Calculated properties

Bi3ScO6 (space group R-3) by DFT-r2SCAN → vibrational entropy (50 K) 37 J/(mol K), vibrational entropy (100 K) 95 J/(mol K), vibrational entropy (200 K) 198 J/(mol K), vibrational entropy (298 K) 277 J/(mol K), vibrational entropy (600 K) 436 J/(mol K), vibrational entropy (1000 K) 560 J/(mol K)
monoclinic strontium iron platinum oxide Sr2FePtO6 (space group P21/c, #14) by r2SCAN+U → vibrational entropy (50 K) 16 J/(mol K), vibrational entropy (100 K) 62 J/(mol K), vibrational entropy (200 K) 157 J/(mol K), vibrational entropy (298 K) 232 J/(mol K), vibrational entropy (600 K) 388 J/(mol K), vibrational entropy (1000 K) 511 J/(mol K)
zinc-blende aluminum arsenide (AlAs) (space group F-43m, #216) by DFT-r2SCAN → vibrational entropy (50 K) 4.4 J/(mol K), vibrational entropy (100 K) 15.2 J/(mol K), vibrational entropy (200 K) 36.6 J/(mol K), vibrational entropy (298 K) 53.0 J/(mol K), vibrational entropy (600 K) 85.6 J/(mol K), vibrational entropy (1000 K) 110.6 J/(mol K) [experimental value: standard entropy 60.2 J/(mol K) (cubic, 298 K)]
triclinic SrCaFeP2O8 (space group P-1, #2) by r2SCAN+U → vibrational entropy (50 K) 17 J/(mol K), vibrational entropy (100 K) 64 J/(mol K), vibrational entropy (200 K) 161 J/(mol K), vibrational entropy (298 K) 242 J/(mol K), vibrational entropy (600 K) 422 J/(mol K), vibrational entropy (1000 K) 575 J/(mol K)